Computed values

According to r2SCAN meta-GGA, monoclinic SSc6Se2Te3 (space group C2/m) has a negative of the ratio of the real to the imaginary part of the permittivity at 633 nm of 0.11, an αs (opaque sample) of 55 %, a T_vis of a 10 nm film of 54 %, a bandwidth of hyperbolic dispersion of 0.00 eV and a mean interband ε″ (800–2500 nm) of 27.
According to r2SCAN+rVV10, rhombohedral Sb4Te3 (space group R-3m) has a negative of the ratio of the real to the imaginary part of the permittivity at 633 nm of 0.23, an αs (opaque sample) of 32 %, a T_vis of a 10 nm film of 9 %, a bandwidth of hyperbolic dispersion of 0.00 eV and a mean interband ε″ (800–2500 nm) of 44.